Computed values

Co6IrPd (Fm-3m, cubic) by DFT (r2SCAN) → density 11.24 g/cm³, cohesive energy 4.93 eV/atom, states at Fermi level 0.68 per eV per atom
LaAgSe2 (P2_1/c, monoclinic), at 300 K by r2SCAN+rVV10 → lattice thermal conductivity within one 100 nm grain (a) 0.56 W/(m K), lattice thermal conductivity within one 100 nm grain (b) 0.82 W/(m K), lattice thermal conductivity within one 100 nm grain (c) 0.77 W/(m K)
TiGeO4 (Cmcm, orthorhombic) by DFT (r2SCAN) → density 4.40 g/cm³, energy above competing phases 137 meV/atom, cohesive energy 5.76 eV/atom
LiSO3F (C2/m, monoclinic), +1.5% biaxial strain in the (001) plane, other dimensions held by rVV10 → lowest optical phonon at the zone centre (negative if imaginary) 16.14 cm⁻¹
BaAc3Mn4O12 (I4/mmm) by DFT (r2SCAN) → energy of formation -2.95 eV/atom
ScMgTi2N (P4/mmm) by DFT (r2SCAN) → field gradient Vzz (Sc) -5.09 ×10²¹ V/m², field gradient's asymmetry (Sc) 0.02, quadrupole coupling size (Sc) 27.1 MHz, highest NQR line (Sc) 5.80 MHz, field gradient Vzz (Mg) -0.08 ×10²¹ V/m², field gradient's asymmetry (Mg) 0.46
glassy Si0.49Al0.22B0.21Zn0.08O1.705 by r2SCAN+rVV10 (remark: a learned potential made the glass) → mean Born charge (Al) 2.72 e, mean Born charge (B) 2.21 e, mean Born charge (O) -1.64 e, mean Born charge (Si) 3.21 e, mean Born charge (Zn) 2.02 e
Ni3S2 (R32) by rev-vdW-DF2 → spin moment of Ni 0.00 μB
CsLaIn2Cl6 (R3, rhombohedral) by r2SCAN+rVV10 → field gradient Vzz (Cs) 6.18 ×10²¹ V/m², field gradient's asymmetry (Cs) 0.00, quadrupole coupling size (Cs) 0.512 MHz, highest NQR line (Cs) 0.110 MHz, field gradient Vzz (La) 2.24 ×10²¹ V/m², field gradient's asymmetry (La) 0.00
Cs2MnPo2 (Ibam, orthorhombic) by r2SCAN+rVV10 → energy above hull 0.0 meV/atom, cohesive energy 2.91 eV/atom, density 5.38 g/cm³, formation energy with spin-orbit coupling -0.845 eV/atom
ZrIn3 (101) (I4/mmm, tetragonal), top layer In, then In and Zr by DFT (r2SCAN) → work function 4.08 eV
TaN(10-11) (P-6m2)/orthorhombic SnS(100) interface by r2SCAN+rVV10 → shortest distance across 2.44 Å, interface dipole 0.73 eV